Calculated properties

- AgZn2Te3 [Cc]: r2SCAN+rVV10 (ρλ)_max (worst transport axis) 37.8 ×10⁻¹⁶ Ω m²
- CsCrVCl6 [P312]: r2SCAN+U+rVV10 Curie point Tc 34 K, mean-field critical temperature 94 K, asymptotic Curie temperature 94 K, total magnon bandwidth W_mag 32 meV
- ZnCN2 [I-42d], copper incorporated on the zinc sublattice: HSE zero-phonon line (ZPL) for electron capture at q = 0 2.67 eV, structural relaxation energy after a defect of charge 0 captures an electron 0.60 eV, average phonon energy ⟨ħω⟩ for electron trapping at a defect of charge 0 120 meV, HR factor S, lower limit (e⁻ capture, charge state 0) 5.0, classical electron capture barrier for charge state 0 1.79 eV, vertical emission energy for radiative electron capture by the 0 state 2.07 eV
- Pt2BiTe [P-3m1]: r2SCAN+rVV10 volume-normalised absorption cross-section of a small spherical particle in water over 400–700 nm 15 μm²/μm³, volume-normalised absorption cross-section of a small spherical particle in water over 700–1350 nm 3.6 μm²/μm³